{"formula": "Sr5As4", "sg": "Cmce", "xc": "r2SCAN+rVV10", "energy spacing of the two uppermost valence bands [eV]": 0.27}
{"formula": "Y5As2O10Br", "sg": "C2/m", "xc": "r²SCAN", "energy spacing of the two uppermost valence bands [eV]": 0.58}
{"formula": "bismuth tungstate", "sg": "P4₂/mnm, tetragonal", "xc": "r²SCAN", "energy spacing of the two uppermost valence bands [eV]": 0.16}
{"formula": "AgYBaS₃", "sg": "Cmcm, orthorhombic", "xc": "r²SCAN", "energy spacing of the two uppermost valence bands [eV]": 0.03}